Computed values

| Crystal | Space group | Functional | Result |
|---|---|---|---|
| Au2 Bi1 Pd9 | P4/mmm, No. 123 | r²SCAN | Pd 4d contribution to N(E<sub>F</sub>) in states per eV per Pd atom 0.89; Au 5d contribution to N(E<sub>F</sub>) in states per eV per Au atom 0.11; Bi 6s contribution to N(E<sub>F</sub>) in states per eV per Bi atom 0.036; Bi 6p contribution to N(E<sub>F</sub>) in states per eV per Bi atom 0.23 |
| H1 Hg1 | Fddd, No. 70 | r2SCAN+rVV10 | Hg 5d contribution to N(E<sub>F</sub>) in states per eV per Hg atom 0.002; H 1s contribution to N(E<sub>F</sub>) in states per eV per H atom 0.002 |